First-principles data

[VASP (PBEsol)] 10^20.42 cm⁻³ Ga-doped silicon grown at a temperature of 1200 °C: log10 of the hole concentration in cm⁻³ = 20.42, acceptor ionisation energy = 0.0362 eV, μ − μ_sat = 0.0325 eV
[VASP (PBEsol with hybrid band edges)] GaAs grown at 700 °C (anion share 0.7) with Zn at a doping level of 10^18.05 cm⁻³: log10 of the hole concentration in cm⁻³ = 17.99, decimal logarithm of the solubility in atoms per cubic centimetre = 19.96, μ − μ_sat = -0.751 eV
[our DFT code (r2SCAN)] WS2 grown in a hydrogen ambient (10^−3.5 bar, 800 °C, anion share 0.7) with Ta at a doping level of 10^19.25 cm⁻³ and given a post-growth anneal at 425 °C (remark: hydrogen from H2 or its compound with the anion, whichever gives it the lower chemical potential): log10 of the hole concentration in cm⁻³ = 18.66, decimal logarithm of the solubility in atoms per cubic centimetre = 20.61, μ − μ_sat = -0.733 eV
[VASP (PBEsol with hybrid band edges)] GaP grown at 720 °C (anion share 0.5) with Be at a doping level of 10^16.9 cm⁻³: log10 of the hole concentration in cm⁻³ = 16.88, acceptor ionisation energy = 0.0392 eV, μ − μ_sat = -0.751 eV
[VASP (PBEsol)] SnSe, doped with 10^19.45 cm⁻³ Na, grown at 200 °C with anion share 1: log10 of the hole concentration in cm⁻³ = 19.47, acceptor ionisation energy = 0.00147 eV, decimal logarithm of the solubility in atoms per cubic centimetre = 20.08, μ − μ_sat = -0.159 eV
[HSE06 defect energies in mass action] 4H-SiC, doped with 10^20.7 cm⁻³ Al, grown at 2200 °C with anion share 1: log10 of the hole concentration in cm⁻³ = 20.36, log10 of the compensating charge density in e/cm³ = 19.27, μ − μ_sat = 0.460 eV
[VASP (PBEsol with hybrid band edges)] GaAs grown at 1000 °C (anion share 0) with Cd at a doping level of 10^17.3 cm⁻³: log10 of the hole concentration in cm⁻³ = 17.33, acceptor ionisation energy = 0.0272 eV, μ − μ_sat = -0.533 eV
[our DFT code (r2SCAN)] BP grown at 1100 °C (anion share 0.5) with Be at a doping level of 10^17 cm⁻³: log10 of the hole concentration in cm⁻³ = 16.94, acceptor ionisation energy = 0.0727 eV, μ − μ_sat = -0.720 eV
[VASP (PBEsol with hybrid band edges)] CuI grown at 350 °C (anion share 0.8) with S at a doping level of 10^15.1 cm⁻³: log10 of the hole concentration in cm⁻³ = 19.21, log10 of the compensating charge density in e/cm³ = 18.07, decimal logarithm of the solubility in atoms per cubic centimetre = 18.54, μ − μ_sat = -0.225 eV
[VASP (PBEsol with hybrid band edges)] ZnTe, doped with 10^19.22 cm⁻³ P, grown at 1000 °C with anion share 0.3: log10 of the hole concentration in cm⁻³ = 19.21, log10 of the compensating charge density in e/cm³ = 17.64, μ − μ_sat = -0.0483 eV
[HSE06 defect energies with mass action] WSe2 grown in a hydrogen ambient (10^0 bar, 1100 °C, anion share 0.6) with Nb at a doping level of 10^20.6 cm⁻³ and given a post-growth anneal at 700 °C: log10 of the hole concentration in cm⁻³ = 20.60, decimal logarithm of the solubility in atoms per cubic centimetre = 21.05, μ − μ_sat = -0.295 eV
[VASP (PBEsol with hybrid band edges)] gallium-doped germanium with a dopant concentration of 10^20.35 cm⁻³, grown at 900 °C under a hydrogen partial pressure of 10^−3.5 bar: log10 of the hole concentration in cm⁻³ = 20.35, log10 of the compensating charge density in e/cm³ = 14.71
[HSE (25% exact exchange, 33% in cubic BN) defect energies in mass action] BAs grown at 900 °C (anion share 1) with Be at a doping level of 10^18.75 cm⁻³: log10 of the hole concentration in cm⁻³ = 18.75, μ − μ_sat = -0.104 eV
[HSE (33% exact exchange) defect energies in mass action] GaAs, doped with 10^18.1 cm⁻³ Zn, grown at 520 °C with anion share 0.6 and 10^−1 bar of hydrogen, annealed at 400 °C: log10 of the hole concentration in cm⁻³ = 18.03, μ − μ_sat = -0.411 eV
[VASP (PBEsol with hybrid band edges)] Zn- and Te-doped GaSb (N_Zn = 10^20.4 cm⁻³, N_Te = 10^20.3 cm⁻³, T_growth = 700 °C, anion share = 0.9): log10 of the hole concentration in cm⁻³ = 19.71, log10 of the compensating charge density in e/cm³ = 19.9, decimal logarithm of the solubility in atoms per cubic centimetre = 20.69, μ − μ_sat = -0.0843 eV
[VASP (PBEsol)] MoTe2, doped with 10^19.3 cm⁻³ Nb, grown at 800 °C with anion share 1: log10 of the hole concentration in cm⁻³ = 19.11, acceptor ionisation energy = 0.0592 eV, decimal logarithm of the solubility in atoms per cubic centimetre = 20.71, μ − μ_sat = -0.492 eV